Calculations on Sc<sub>2</sub>AlInN<sub>4</sub> [Fmmm, no. 69] with PBEsol yield a unit cell volume (64 atoms) of 699.1 Å³.